DFT results

We ran derived from HSE06, and from the study of self-trapping (r²SCAN+rVV10, with the carrier's self-interaction removed), with any spin-orbit correction on Si20S39 (P1) and found that its theoretical band gap, with any spin-orbit shift, less the depth of the self-trapped hole's level is 1.72 eV.

When Rb2TeO2F4 (I4/mmm) is calculated with derived from HSE06, and from the study of self-trapping (r²SCAN+rVV10, with the carrier's self-interaction removed), with any spin-orbit correction, the theoretical band gap, with any spin-orbit shift, less the depth of the self-trapped hole's level is 2.47 eV.

We ran derived from HSE06, and from the study of self-trapping (r²SCAN, with the carrier's self-interaction removed), with any spin-orbit correction on LiCuP2O6 (C2/c) and found that its theoretical band gap, with any spin-orbit shift, less the depth of the self-trapped hole's level is 1.69 eV.

We ran derived from HSE06, and from the study of self-trapping (r²SCAN, with the carrier's self-interaction removed), with any spin-orbit correction on Zn(NH$_{2}$)$_{2}$ (I$\bar{4}$2d) and found that its theoretical band gap, with any spin-orbit shift, less the depth of the self-trapped hole's level is 2.33 eV.